Computed values

At the r²SCAN+rVV10+SOC level, monoclinic Cs2TaF2Br4 in C2/m shows a volume of the unit cell (18 atoms) of 564.9 Å³.